DFT results

Q: What does r²SCAN give for orthorhombic La3TiO4Cl5 [Pnma, #62]?
A: The number of electrons in occupied 2p states per O atom is 4.8, the centroid of the occupied O 2p PDOS (E_VBM = 0) is -1.80 eV, the number of electrons in occupied 3p states per Cl atom is 5.4 and the centroid of the occupied Cl 3p PDOS (E_VBM = 0) is -1.54 eV.

Q: What does r2SCAN+rVV10 give for BiSb4S8 [F-43m]?
A: The number of electrons in occupied 6s states per Bi atom is 1.9, the centroid of the occupied Bi 6s PDOS (E_F = 0) is -10.59 eV, the number of electrons in occupied 6p states per Bi atom is 2.2, the number of electrons in occupied 5s states per Sb atom is 1.9, the centroid of the occupied Sb 5s PDOS (E_F = 0) is -8.15 eV and the number of electrons in occupied 5p states per Sb atom is 2.3.

Task: estimate the r²SCAN result for Ba2PdSn6 [P-3m1].
Answer: number of electrons in occupied 5p states per Ba atom 6.0, centroid of the occupied Ba 5p PDOS (E_F = 0) -14.14 eV, number of electrons in occupied 4d states per Pd atom 9.4, centroid of the occupied Pd 4d PDOS (E_F = 0) -3.37 eV, number of electrons in occupied 5s states per Sn atom 1.6 and centroid of the occupied Sn 5s PDOS (E_F = 0) -7.03 eV

Task: estimate the r²SCAN result for tetragonal MnFeAl2 [I4/mmm, #139].
Answer: number of electrons in occupied 3d states per Mn atom 5.8, centroid of the occupied Mn 3d PDOS (E_F = 0) -2.46 eV, number of electrons in occupied 3d states per Fe atom 6.8, centroid of the occupied Fe 3d PDOS (E_F = 0) -2.48 eV, number of electrons in occupied 3p states per Al atom 2.5 and centroid of the occupied Al 3p PDOS (E_F = 0) -3.86 eV